With r²SCAN+rVV10, we obtain for SiTc4Y [Cmcm] a magnetic moment of 0.00 μB per atom.
With r²SCAN+U+rVV10, we obtain for Cl4CuFe [P-42c] a magnetic moment of 0.00 μB per atom.
Calculations on Cu3S2TaTe2 [Cmm2] with HSE06+D3 yield a magnetic moment of 0.00 μB per atom.
Calculations on Co3Ga3Hf2Ni3Zr [Imm2] with AM05 yield a magnetic moment of 0.00 μB per atom.
Calculations on Ag2GeHgSe2Te2 [C2] with HSE yield a magnetic moment of 0.00 μB per atom.
Calculations on strontium acetylide [P3_121] with r²SCAN yield a magnetic moment of 0.00 μB per atom.
Calculations on Cl4H2Ni5O16Se6 [C2/c] with r²SCAN+U yield a magnetic moment of 0.06 μB per atom.
Calculations on LiPrS2 [R-3m] with PBEsol+SOC yield a magnetic moment of 0.49 μB per atom.